compound & symmetry & system & method & remark & result \\
\hline
molybdenum trioxide & #173 & -2.4% biaxial strain in the (10-10) plane & PET-OMat-S (machine-learned potential) & - & ΔE vs. the undeformed cell 7.645 meV atom⁻¹; mean biaxial stress (tension positive) -4.287 GPa \\
Y2Mg15Zn2 & #166 & - & r²SCAN & - & density of states at the Fermi energy 0.38 per eV per atom \\
PtSnSe4 & #12 & electrons in the conduction band & HSE06+SOC & - & peak τ-scaled power factor σS²/τ at 300 K 22 ×10¹⁰ W/(m K² s); peak τ-scaled power factor σS²/τ at 600 K 58 ×10¹⁰ W/(m K² s); peak τ-scaled power factor σS²/τ at 900 K 79 ×10¹⁰ W/(m K² s) \\
marcasite-type ruthenium diantimonide & #58 & - & r²SCAN & - & modulus of elasticity in shear 88 GPa; Young's modulus 215 GPa \\
Ca7CrN6 & #60 & - & r²SCAN & - & E(VB) − E(VB−1) in the spin channel of the valence-band maximum 0.03 eV \\
a-Hf22Y11.2Si2.9O58.8N5.1 & - & - & r²SCAN & a learned potential made the glass & low-frequency dielectric constant 17.418 \\
SrScSi & #129 & - & r²SCAN & - & Sc 3d orbital occupancy per atom 1.9; centroid of the occupied Sc 3d PDOS (EF = 0) -1.56 eV; Si 3p orbital occupancy per atom 3.9; centroid of the occupied Si 3p PDOS (EF = 0) -2.00 eV \\
SnTaTe2 & #187 & - & r²SCAN+rVV10 & - & interband ε2 at 0.5 eV 32; interband ε2 at 0.75 eV 18; interband ε2 at 1 eV 13; interband ε2 at 1.25 eV 9.3; interband ε2 at 1.5 eV 11; interband ε2 at 2 eV 14 \\
Li4Cr2(HPO4)3(PO4) & #1 & - & r²SCAN+U & - & Cr 3d orbital occupancy per atom 4.2; chromium 3d band centre (filled states only, valence band top at zero) -3.35 eV; H 1s orbital occupancy per atom 0.2; hydrogen 1s band centre (filled states only, valence band top at zero) -9.81 eV; P 3p orbital occupancy per atom 1.0; phosphorus 3p band centre (filled states only, valence band top at zero) -8.08 eV \\
HfNi3P2 & C2/m & - & r²SCAN & - & cell volume per atom 12 A^3/atom \\
Mg30CrSnO32 & #123 & - & r²SCAN+U & - & me* 0.82 m₀ \\
Cr2CoGe & #123 & - & MACE-MPA-0 (machine-learned potential) & without LO-TO splitting & top zone-centre optical mode 211 cm⁻¹ \\
Hf (0001) [P6_3/mmc] deposited on C (0001) [P6_3/mmc] & - & - & r²SCAN+rVV10 & - & work of separation 1.68 J/m2; shortest interatomic distance across the interface 2.34 Å; contact potential difference Φ(Hf) − Φ(C) 0.301 eV \\
Sc4SeS2 & #166 & (0001) slab, outermost layer Sc, subsurface S & r²SCAN & - & change in distance of the outermost Sc atoms from the slab midplane on relaxation -0.07 Å \\
MgZr3C & #63 & - & r²SCAN & - & cell volume per atom 19 A^3/atom \\
AgZn2AlTe4 & #121 & missing Te atom (VTe) & r²SCAN+rVV10 with HSE06 band edges & - & transition level (2+/0) above Ev 0.41 eV; transition level (2+/0) below Ec 1.67 eV; acceptor ionization energy (0/-) 1.46 eV; acceptor level (0/-) below Ec 0.62 eV; double acceptor level (-/2-) above Ev 1.59 eV; double acceptor level (-/2-) below Ec 0.49 eV \\
ordered Ga1.5Al0.5O3 & #148 & Mg replacing Al (MgAl), in the growth that favours it most & r²SCAN with HSE06 band edges & - & E_form at the VBM (q = +1) 1.99 eV; E_form at the VBM (q = 0) 2.22 eV; E_form at the VBM (q = -1) 3.35 eV \\
ordered TiGe0.125Si0.875 & #2 & - & r²SCAN & - & modulus of elasticity in shear 102 GPa; Young's modulus 250 GPa; Poisson's ratio σ 0.23; crystal density 4.55 g/cm³; inverse volume compressibility 152 GPa; universal anisotropy factor AU 0.35 \\
Ru2AuAl3 & #65 & - & GGA-PBEsol & without LO-TO splitting & top zone-centre optical mode 344 cm⁻¹ \\
Ce2PdS4 & #43 & - & r²SCAN & - & formation energy from the elements -1.8 eV/atom \\
TiHg2Cd & P4/mmm & - & r²SCAN & metallic, and in good metals electrons carry most of the heat & B/G 2.61; longitudinal acoustic velocity 3.19 km/s; transverse sound velocity 1.61 km/s; average sound velocity 1.80 km/s; Debye temperature 197 K; theoretical minimum κL 0.48 W m-1 K-1 \\
Mn3Ni0.25Cu0.75N & #221 & disordered solid solution & r²SCAN & - & average sphere-integrated spin moment magnitude per Mn atom 3.07 μ_B; average sphere-integrated spin moment magnitude per Ni atom 0.54 μ_B \\
V2AgO6 & #2 & - & r²SCAN & - & largest on-site spin moment 0.471 μ_B; median ħω of optical transitions 4.826 eV \\
Cs2Cu3SnF12 & #166 & recoil-free γ-ray resonance absorption by tin-119 & r²SCAN & - & Sn Mössbauer isomer shift with respect to CaSnO3 or SnO2 -0.22 mm/s; quadrupole splitting (QS) at the Sn site -0.20 mm/s; electric field gradient Vzz at Sn 2.36 ×10²¹ V/m²; EFG asymmetry parameter η at the Sn site 0.02 \\